Simulation summary

Formula	Symmetry	Method	Perceptual lightness L*	Colour parameter a*	CIELAB b*	CIELAB chroma C*
tetragonal CaSc2Ga3	P4/mmm	DFT-r2SCAN	80	-1	1	2
cubic VCrRuGa	F-43m	DFT-r2SCAN	77	2	-2	3
tetragonal Au5GaSn	P4/mmm	DFT-r2SCAN	91	-2	10	10
tetragonal Y2Cu4ZnSi3	P-4m2	DFT-r2SCAN	72	6	0.00	6
trigonal Ti3N2	P-3m1	DFT-r2SCAN	82	0.00	3	3
orthorhombic BaAg2In3	Cmcm	DFT-r2SCAN	83	0.00	-2	2
cubic Nb6AlTe	Pm-3	DFT-r2SCAN	79	2	-1	2
CaPd2	P63/mmc	DFT-r2SCAN	77	1	-1	1
rhombohedral Ca4Ag2ZnIn	R-3m	DFT-r2SCAN	69	22	-7	23
monoclinic Cu5Zn2Ga2	C2/m	DFT-r2SCAN	84	4	8	9
hexagonal Lu5Si3B	P6_3/mcm	DFT-r2SCAN	75	-1	1	1
rhombohedral Y8PdGe3Te4	R-3m	r2SCAN+rVV10	67	4	2	5
rhombohedral BaPdZnAl	R3m	DFT-r2SCAN	81	-5	15	16
Cu2BS3	Cmc21	DFT-r2SCAN	41	-7	-7	10
orthorhombic MgCu5Au7	Imm2	DFT-r2SCAN	85	3	9	10
orthorhombic BaIrSi	Cmce	DFT-r2SCAN	67	4	0.00	4